First-principles data

[r²SCAN] copper nickel fluoride CuNiF₆ (No. 2): theoretical density = 4.53 g cm⁻³, atomisation energy per atom = 3.52 eV atom⁻¹, Fermi-level density of states = 0.26 per eV per atom
[r2SCAN+U+rVV10] iron molybdenum chloride FeMoCl₆ (No. 146): theoretical density = 3.19 g cm⁻³